hexagonal Ti3WSe8 [P-6m2], keeping the WMo3Se8 lattice by HSE06+D3(BJ) (remark: doubtful: the step to a band edge, which was taken from another method's bands, may not hold here) => calculated bandgap energy 0.2 eV
rhombohedral CaSrBa2 [R3m] by HSE06 => calculated bandgap energy 0.0 eV